Computed values

DFT-r2SCAN gives SnPd₈P₂ (No. 12) an incompressibility of 167 GPa.